Calculated properties

According to TPSS, B1 quicklime has a conventional cell volume (Z = 4) of 112.0 Å³ and a volume per atom of 14.00 Å³.
At the LDA level, NaLiBeGeSe4 (I-4) shows a unit-cell volume of 349.2 Å³ and a number of atoms in the cell of 16.
According to PET-OMat-S (machine-learned potential), In2Li3 (R-3m) has a unit-cell volume (hexagonal axes) of 285.5 Å³, a number of atoms in the cell of 15 and a volume per atom of 19.03 Å³.
According to PET-OMat-S (machine-learned potential), HfN2W (P4/mmm) has a volume of the conventional unit cell (4 atoms) of 43.80 Å³.